Computed values

crystal & space group & method & result \\
\hline
NaScS$_2$ & R$\bar{3}$m, rhombohedral & r²SCANh & cell volume V (hexagonal axes) 240.4 Å³; number of atoms in the cell 12; volume per atom 20.03 Å³ \\
Cs$_2$LiInF$_6$ & Fm$\bar{3}$m, cubic & CHGNet 0.3.0 (machine-learned potential) & cell volume V 696.4 Å³; number of atoms in the cell 40 \\
Hf$_5$ZrN$_6$ & C2/m, monoclinic & DFT-r2SCAN & cell volume V (24 atoms) 280.1 Å³; volume per atom 11.67 Å³ \\
Na2TeO4 & I4/mmm & MACE-MPA-0 (machine-learned potential) & cell volume V 193.3 Å³; number of formula units Z 2 \\
tripotassium arsenide & R3m, rhombohedral & DFT-HSE06 & cell volume V (hexagonal axes) 1065 Å³; number of atoms in the cell 24 \\
Sr2ZrSnO6 & I4/m & DFT-PBEsol & cell volume V 268.6 Å³; number of formula units Z 2; volume per atom 13.43 Å³ \\
zincblende cuprous iodide & - & PBEsol+U & cell volume V (8 atoms) 212.2 Å³ \\
Ba$_2$SnNbO$_6$ & Fm$\bar{3}$m, cubic & DFT-PBEsol & cell volume V (Z = 4) 589.6 Å³ \\
FeOCl & P2/c & DFT (LDA) & cell volume V 89.29 Å³; number of atoms in the cell 6 \\
ZrWGe & P-62m & DFT-PBEsol & cell volume V (9 atoms) 153.4 Å³ \\
elemental silicon & - & DFT-HSE06 & cell volume V (8 atoms) 161.0 Å³ \\
Li$_3$NiCoMnO$_6$ & C2, monoclinic & rVV10 & cell volume V (24 atoms) 207.1 Å³ \\
Ti$_4$AsInN$_2$ & P$\bar{6}$m2, hexagonal & DFT-PBEsol & cell volume V (Z = 1) 106.5 Å³; volume per atom 13.31 Å³ \\
TiNiSi$_2$ & P4/nmm, tetragonal & r²SCAN+SOC & cell volume V (8 atoms) 105.8 Å³; volume per atom 13.23 Å³ \\
Ga$_4$PAs$_3$ & I$\bar{4}$2m, tetragonal & GFN1-xTB (tight binding) & cell volume V 377.4 Å³; number of atoms in the cell 16 \\
Cu3AlTe3 & Pnma & DFT-r2SCAN & cell volume V 691.6 Å³; number of atoms in the cell 28 \\
AlCu & P6$_3$/mmc, hexagonal & DFT-PBE & cell volume V 62.44 Å³; number of formula units Z 2 \\
ZnSnAsSb & R3m & DFT (LDA) & cell volume V (hexagonal axes, 12 atoms) 326.0 Å³ \\
Zr$_2$AuGa & Amm2, orthorhombic & DFT-r2SCAN & cell volume V 158.3 Å³; number of formula units Z 2 \\
3R-calcium disilicide & R$\bar{3}$m, rhombohedral & DFT-r2SCAN & cell volume V (hexagonal axes, Z = 3) 201.2 Å³ \\
NbV$_5$W$_4$ & P4/mmm, tetragonal & MACE-MPA-0 (machine-learned potential) & cell volume V 149.3 Å³; number of formula units Z 1 \\
CrSi2-type tantalum digermanide & - & DFT-r2SCAN & cell volume V (9 atoms) 144.3 Å³ \\
CsRbGeF$_4$Br$_2$ & I$\bar{4}$m2, tetragonal & DFT-PBEsol & cell volume V (Z = 2) 481.3 Å³ \\
6H-Ba$_3$FeIr$_2$O$_9$ & - & DFT-r2SCAN & cell volume V 406.5 Å³; number of atoms in the cell 30 \\